Simulation summary

According to rVV10, EuCdGeS4 [Ama2] (remark: in its own antiferromagnetic order) has a total magnetic moment of 0.00 μB/formula unit.

According to PBE+U, BaCa2Mn2O7 [Cmcm] has a magnetic moment of 0.00 μB per formula unit.

According to HSEsol, Cu4GaAsO8 [I-4m2] (remark: another spin order may be lower) has a net magnetic moment of 4.00 μB per formula unit.

According to r²SCAN+rVV10, RbIF4 [I4/mcm] has a total magnetic moment per formula unit of 0.00 μB.

According to DFT (r2SCAN), YRe2GeC [Cmcm] has a magnetic moment of 0.00 μB per formula unit.

According to r²SCAN+rVV10, C10H12Co2N2O10 [P21/c] has a total magnetic moment of 0.00 μB/formula unit.

At the DFT (PBEsol) level, Nb5CrMn4 [P4/mmm] shows a magnetic moment per formula unit of 0.32 μB.

At the DFT (PBE) level, Ta6OsC3 [P63/mmc] shows a net magnetic moment of 0.00 μB per formula unit.

According to r²SCAN+rVV10, Sr3La2W2O12 [R-3] has a total magnetic moment of 0.00 μB/formula unit.

At the DFT (PBE) level, KTl2O2F3 [Cmcm] shows a total spin moment of 0.00 μB per formula unit.

At the r²SCAN+rVV10 level, Sn2Te3 [C2/m] shows a magnetic moment of 0.00 μB/formula unit.

According to DFT (r2SCAN), Sc5Sb4Se [Immm] has a net moment per formula unit of 0.00 μB.